1. ZnWN2 (P63mc): DFT-r2SCAN minimum Zn–N interatomic distance 1.88 angstrom, minimum W–N interatomic distance 2.08 angstrom
2. K2RuH6 (Fm-3m): r2SCAN+rVV10 formation energy per atom -0.02 eV atom⁻¹
3. SrPt (Cmcm): DFT-r2SCAN Vzz(Sr) -2.51 ×10²¹ V/m², η of the EFG at Sr 0.69, magnitude of the Sr quadrupole coupling constant 18.5 MHz, Sr NQR frequency ν_NQR (highest line) 2.97 MHz
4. LiBeSb(0001) (R3m), alt. termination: r2SCAN+rVV10 specific surface energy 0.71 J/m^2
5. layered perovskite Ca3Ti2O7, interstitial O: DFT-HSE06 ε(2+/0) − Ev 0.90 eV, Ec − ε(2+/0) 3.16 eV, ε(0/2−) − Ev 2.83 eV, Ec − ε(0/2−) 1.23 eV
6. LaAuGe (P63mc), (10-12) surface, ending in half a plane of Au over Ge and 2 La and, on the other side, ending in half a plane of Au over Ge: DFT-r2SCAN surface energy averaged over both terminations 1.06 J/m^2, mean surface stress (fxx + fyy)/2 (tension positive) 0.6 N/m
7. manganese gallate (Fd-3m), for T = 600 K: r2SCAN+U frequency ω at which the normalized cumulative κL of 100 nm grains reaches 50% 87 1/cm, frequency ω at which the normalized cumulative κL of 100 nm grains reaches 90% 263 1/cm
8. orthorhombic ruthenium diboride, for T = 600 K: DFT-r2SCAN median MFP of heat-carrying phonons 29 nm, median group velocity of heat-carrying phonons 3.7 km/s, τ_median of heat-conducting phonons 7.7 ps
9. Ni3PtAl4 (R3): DFT-r2SCAN incompressibility 178 GPa
10. CaMgOS (P63mc): DFT-r2SCAN directional harmonic mean hole mass ⟨1/mh*⟩⁻¹ 0.760 m0
11. KBaPdH3 (P63/mmc): r2SCAN shifted to the HSE06 gap calculated onset energy in excess of the band gap Eg 0.59 eV, optical absorption edge at 10 μm⁻¹ (direct transitions only) 3.07 eV, direct optical absorption coefficient α at λ = 589 nm 0.00 per μm, ideal solar cell efficiency for a 0.5 μm thick absorber with direct absorption only 5.0 %
12. tungsten(VI) oxide(100) (P-421m), a half layer of O termination above a half layer of O and W, from the bulk band edges: DFT-r2SCAN E_vac − E_VBM 7.85 eV